Simulation summary

Calculations on CaSb3 (P-1) with HSE yield a calculated bandgap energy of 0.0 eV. With r²SCAN, we obtain for ScRh3O6 (Pc) a calculated bandgap energy of 1.1 eV. With r2SCAN+rVV10, we obtain for GaZrBr5 (C2/c) a calculated bandgap energy of 2.1 eV. With WC, we obtain for Ti5Mo (Cmmm) a calculated bandgap energy of 0.0 eV. Calculations on Te2SO4F6 (P2_12_12_1) with HSE yield a calculated bandgap energy of 5.7 eV. With HSE, we obtain for SrYAgS3 (Pnma) a calculated bandgap energy of 2.4 eV. With HSE, we obtain for Rb2PdPt2S4 (Fmmm) a calculated bandgap energy of 1.8 eV. With HSE, we obtain for CsUTaS6 (P312) a calculated bandgap energy of 1.9 eV. With r²SCAN, we obtain for LaIrPt (Imma) a calculated bandgap energy of 0.0 eV. With GGA-PBEsol, we obtain for Ta3Ir2PdGaAlIn (Pm) a calculated bandgap energy of 0.0 eV. With HSE, we obtain for Gd9Ti6TaO28 (P1) a calculated bandgap energy of 4.5 eV. With HSE, we obtain for LiZrNO (Pmmn) a calculated bandgap energy of 2.9 eV. With HSE, we obtain for Ac3Cu2CoO9 (P-3m1) a calculated bandgap energy of 0.5 eV. With HSE, we obtain for Y2MoTe3O12 (Pnma) a calculated bandgap energy of 4.1 eV. With HSE, we obtain for L12 Pt3Sn (+5.4% [110]/[001] shear strain) a calculated bandgap energy of 0.0 eV. Calculations on Cs2RbInAs2 (Ibam) with HSE yield a calculated bandgap energy of 1.2 eV. With HSE, we obtain for C2H8Co2O8P2 (P2_1/c) a calculated bandgap energy of 4.7 eV. With HSEsol, we obtain for a Tl2HSBr(100) slab (P2_1/m) (thickness t = 18.0 Å) a calculated bandgap energy of 2.5 eV. With r²SCAN, we obtain for YPS (Pnma) a calculated bandgap energy of 0.5 eV. With HSE06+D3, we obtain for Cu2ZnGeTe4 (I-4) a calculated bandgap energy of 0.7 eV. With r2SCAN+rVV10, we obtain for Ti4S4Se3Te (P3m1) a calculated bandgap energy of 0.0 eV. Calculations on AgCdAlTe3 (Cm) with DD-r2SCANH with spin-orbit coupling yield a calculated bandgap energy of 1.5 eV. With GW (G0W0@r2SCAN), we obtain for AlSe (aluminium monoselenide) (P6_3/mmc) a calculated bandgap energy of 2.4 eV. With HSE12s, we obtain for WAlB4 (P6/mmm) a calculated bandgap energy of 0.0 eV.